Simulation summary

* Si2CGe (P3m1): DFT (r2SCAN) unit cell volume 243.5 Å³, number of formula units Z 4
* InGaSbN (P4/nmm): HISS unit cell volume 160.2 Å³, number of atoms in the cell 8
* Pt2NiCu4 (C2/m): PET-OMat-S (machine-learned potential) unit cell volume 181.8 Å³, number of atoms in the cell 14
* hcp Y: DFT (LDA) unit cell volume 60.19 Å³, number of atoms in the cell 2
* In2S2Te (I4/mmm): PBE+D3(BJ) unit cell volume 236.2 Å³, number of formula units Z 2
* Pb7S3Se4 (R3m): hybrid DFT (HSE06) unit cell volume (hexagonal axes, Z = 3) 1183 Å³
* Nb4Ge3Sn (Pm): r2SCAN+SOC unit cell volume 155.5 Å³, number of formula units Z 1
* K5H3F2 (C2/m): DFT (r2SCAN) unit cell volume 414.4 Å³, number of atoms in the cell 20